Computed values

Crystal; Symmetry; Method; Result
In3AsS3; P21/m, No. 11; PET-MAD-S 1.6 (machine-learned potential); "VRH shear modulus G 23.77 GPa; Hill Young's modulus E_H 62.42 GPa; Hill-averaged Poisson ratio 0.313; longitudinal sound speed in the polycrystalline material 4.065 km s⁻¹; v_t (polycrystal) 2.121 km s⁻¹; elastic Debye temperature θ_D 247.9 K"
Ti3Fe4; I4/mmm; MACE-MPA-0 (machine-learned potential); "VRH shear modulus G 66.09 GPa; Hill Young's modulus E_H 171.1 GPa; elastic stiffness coefficient c11 231.3 GPa; elastic stiffness coefficient c12 117.3 GPa; elastic stiffness coefficient c13 97.76 GPa; elastic stiffness coefficient c33 178.1 GPa"
TaAgCu2; I4/mmm, No. 139; SevenNet-0 (machine-learned potential); "VRH shear modulus G 53.31 GPa; Hill Young's modulus E_H 144.9 GPa; highest Gamma-point phonon wavenumber of the calculated cell 203.6 cm^-1; Hill-averaged Poisson ratio 0.359; longitudinal sound speed in the polycrystalline material 4.504 km s⁻¹; v_t (polycrystal) 2.112 km s⁻¹"
RbTlBa2Br6; R3, No. 146; PET-OMat-S (machine-learned potential); "VRH shear modulus G 4.19 GPa; Hill Young's modulus E_H 11.41 GPa; elastic stiffness coefficient c11 21.00 GPa; elastic stiffness coefficient c12 13.42 GPa; elastic stiffness coefficient c13 11.16 GPa; elastic stiffness coefficient c33 15.06 GPa"
GaAlAs2; P21/m; r²SCAN; "VRH shear modulus G 42.68 GPa; Hill Young's modulus E_H 105.9 GPa; Hill-averaged Poisson ratio 0.240; Vickers hardness (empirical model) 6.445 GPa; longitudinal sound speed in the polycrystalline material 5.340 km s⁻¹"
HfPdCo; I4mm, No. 107; PET-OMat-S (machine-learned potential); "VRH shear modulus G 40.19 GPa; Hill Young's modulus E_H 110.2 GPa; elastic stiffness coefficient c11 166.9 GPa; elastic stiffness coefficient c12 134.0 GPa; elastic stiffness coefficient c13 122.5 GPa; elastic stiffness coefficient c33 194.9 GPa"
V3PtN; Pm-3m; PET-MAD-S 1.6 (machine-learned potential); "VRH shear modulus G 65.11 GPa; Hill Young's modulus E_H 178.2 GPa; elastic stiffness coefficient c11 368.0 GPa; elastic stiffness coefficient c12 154.7 GPa; elastic stiffness coefficient c44 46.26 GPa; Hill-averaged Poisson ratio 0.368"
Cs2BaZn2Te4; C2/m, No. 12; r²SCAN; "VRH shear modulus G 10.33 GPa; Hill Young's modulus E_H 25.57 GPa; Hill-averaged Poisson ratio 0.238; longitudinal sound speed in the polycrystalline material 2.497 km s⁻¹; v_t (polycrystal) 1.464 km s⁻¹"
ZrRh8; I4/mmm, No. 139; PET-OMat-S (machine-learned potential); "VRH shear modulus G 110.1 GPa; Hill Young's modulus E_H 283.3 GPa; elastic stiffness coefficient c11 390.6 GPa; elastic stiffness coefficient c12 101.7 GPa; elastic stiffness coefficient c13 171.6 GPa; elastic stiffness coefficient c33 318.5 GPa"
In4GeSb2Se; I-42m, No. 121; PBEsol; "VRH shear modulus G 19.86 GPa; Hill Young's modulus E_H 51.77 GPa; elastic stiffness coefficient c11 60.84 GPa; elastic stiffness coefficient c12 35.91 GPa; elastic stiffness coefficient c13 34.97 GPa; elastic stiffness coefficient c33 62.13 GPa"
InAl3P2Bi2; Amm2, No. 38; PET-OMat-S (machine-learned potential); "VRH shear modulus G 26.48 GPa; Hill Young's modulus E_H 67.44 GPa; highest Gamma-point phonon wavenumber of the calculated cell 357.8 cm^-1; Hill-averaged Poisson ratio 0.273; longitudinal sound speed in the polycrystalline material 4.109 km s⁻¹; v_t (polycrystal) 2.295 km s⁻¹"
ZrCo5; P6/mmm, No. 191; EAM (force field); "VRH shear modulus G 69.54 GPa; Hill Young's modulus E_H 185.3 GPa; E − E(F-43m) 115.1 meV atom⁻¹; Hill-averaged Poisson ratio 0.332; longitudinal sound speed in the polycrystalline material 5.780 km s⁻¹; v_t (polycrystal) 2.899 km s⁻¹"